Computed values

Au1 Mg1 Pd1 Zn1 (F-43m) by WC => mean density of states in a window of roughly ±0.2 eV centred on E_F 0.316 states/eV per atom, Fermi-surface average of v_F 11.04 10⁵ m/s
C1 Mo3 Si1 (Cmcm) by r2SCAN-L => mean density of states in a window of roughly ±0.2 eV centred on E_F 0.688 states/eV per atom
Sc4 Se3 Ti1 (Cmmm) by MVS (remark: not the ground state) => mean density of states in a window of roughly ±0.2 eV centred on E_F 0.643 states/eV per atom, electron spin polarization in an energy window around E_F 4.59 %, largest local spin magnetic moment μ_spin 1.816 μB
H6 Pb1 Zn1 (R-3m) by vdW-DF-cx => mean density of states in a window of roughly ±0.2 eV centred on E_F 0.186 states/eV per atom